Computed values

Sn3C in P63mc; HISS; unit cell volume 190.8 Å³; number of formula units Z 2
tetragonal AgCuIrRu in P4mm; SevenNet-l3i5 (machine-learned potential); unit-cell volume (Z = 1) 59.20 Å³
orthorhombic AlV2W in Ama2; DFT-r2SCAN; volume of the conventional unit cell 228.0 Å³; number of atoms in the cell 16; volume per atom 14.25 Å³
A15 Cr3Ir; DFT-PBEsol; unit cell volume (Z = 2) 96.77 Å³; volume per atom 12.10 Å³
trigonal CaO3Zn2 in P3m1; DFT-PBE; unit cell volume (Z = 2) 169.9 Å³; volume per atom 14.16 Å³
TaMo5N6 in Cm; PET-OMat-S (machine-learned potential); unit cell volume (Z = 2) 247.3 Å³; volume per atom 10.30 Å³
monoclinic Li2Rb2Se4U in C2/m; r2SCAN+rVV10; volume of the conventional unit cell (Z = 2) 491.2 Å³; volume per atom 27.29 Å³
tetragonal Ga2Hf5Ir in I4/mmm; MACE-MPA-0 (machine-learned potential); unit cell volume (16 atoms) 305.6 Å³
LaNbO4 in I41/a; PET-MAD-S 1.6 (machine-learned potential) (remark: doubtful: this method may have relaxed the cell to another structure than the given one); conventional cell volume (Z = 4) 332.2 Å³
AlTaW4 in Cmmm; DFT-r2SCAN; cell volume (12 atoms) 193.5 Å³; volume per atom 16.13 Å³
monoclinic dinickel germanide in C2/m; DFT-r2SCAN; unit cell volume (12 atoms) 141.6 Å³; volume per atom 11.80 Å³
Hf2Mn2Zn in Immm; DFT-r2SCAN; unit-cell volume (10 atoms) 158.5 Å³; volume per atom 15.85 Å³
Heusler AlFe2V; WC; cell volume V (Z = 4) 180.8 Å³
Ti8AgAuGa6 in I4/mmm; SCAN+rVV10 (remark: doubtful: the cell may not be fully relaxed); cell volume V (32 atoms) 494.0 Å³
Sr3Pt5In6 in Pmmn; DFT-r2SCAN; volume of the unit cell (Z = 2) 630.0 Å³; volume per atom 22.50 Å³
monoclinic Sc5SiTe5 in C2/m; r2SCAN+rVV10; cell volume V 575.3 Å³; number of formula units Z 2
orthorhombic CuLi3S2 in Ibam; DFT-PBE; unit-cell volume 389.8 Å³; number of formula units Z 4
tetragonal Co2GaTi3 in P4/mmm; DFT-HSE06; volume of the unit cell 82.33 Å³; number of formula units Z 1
tetragonal CaLi2O4Ti in I-42m; LDA+U; volume of the conventional unit cell (16 atoms) 169.0 Å³; volume per atom 10.56 Å³
manganese aluminum oxide spinel in Fd-3m; r2SCAN+U; unit cell volume (56 atoms) 553.3 Å³
ferroelectric LiTaO3 in R3c; DFT-PBEsol; unit cell volume (hexagonal axes, 30 atoms) 315.8 Å³; volume per atom 10.53 Å³
Ni3Cu5 in Cmmm; OFR2; cell volume 173.6 Å³; number of atoms in the cell 16; volume per atom 10.85 Å³
infinite-layer CaCuO2; BLYP; cell volume (4 atoms) 50.55 Å³
cubic ordered Mg0.75Cd0.25Te in Pm-3m; TM; cell volume 208.6 Å³; number of atoms in the cell 8
FeCoNi in Imm2; MEAM (force field); cell volume V (Z = 2) 68.19 Å³; volume per atom 11.37 Å³
trigonal ordered Mg0.25Cd0.25Zn0.5S in P3m1; PET-MAD-S 1.6 (machine-learned potential); unit cell volume 174.1 Å³; number of atoms in the cell 8; volume per atom 21.76 Å³
orthorhombic AgCu5Ni2 in Pmm2; SevenNet-0 (machine-learned potential); unit cell volume 98.69 Å³; number of atoms in the cell 8
tetragonal InMg2Rh3 in P4/mmm; SevenNet-0 (machine-learned potential); cell volume 94.80 Å³; number of atoms in the cell 6
Sr2Ni6Sn in C2/m; DFT-PBEsol; unit cell volume 293.1 Å³; number of atoms in the cell 18
hexagonal BCSc in P63/mmc; DFT-r2SCAN; unit cell volume (6 atoms) 53.58 Å³; volume per atom 8.930 Å³
rock-salt scandium bismuthide in Fm-3m; DFT-PBEsol; volume of the conventional unit cell 209.5 Å³; number of atoms in the cell 8; volume per atom 26.19 Å³
LuCuTe2 in P3m1; DFT-r2SCAN; conventional cell volume (4 atoms) 109.4 Å³